Computed values

Compound, Symmetry, Case, Functional, Remark, Wavenumber of the lowest-lying optical phonon at the Brillouin zone centre (negative if imaginary) [1/cm]
hexagonal AgGeSb, P6_3mc, using the NaGeSb cell parameters, r2SCAN meta-GGA, -, -32.72
rhombohedral ZnBiAsSe, R3m, using the ZnInAsSe cell parameters, r2SCAN meta-GGA, -, 28.32
triclinic Ru4Al3In9, P1, "ε_biax = +2.4% in the (001) plane, all other strains zero", SevenNet-l3i5 (machine-learned potential), -, 37.02
SeS, P1, -, rVV10, doubtful: it relaxed to a cell whose proportions differ from the given one's by over 8%, 69.89
rhombohedral HgInPTe, R3m, +3% equibiaxial strain in (10-10), r2SCAN meta-GGA, -, 31.87
L12 TiRh3, -, +3% [111] uniaxial strain, HSE03, -, 139.7
cubic MnCoNiSn, F-43m, using the MnCoNiAl cell parameters, HSE06 hybrid DFT, -, 244.8
tetragonal Nb2Ni3RhAl6, I4mm, under 5 GPa, PET-MAD-S 1.6 (machine-learned potential), -, 131.8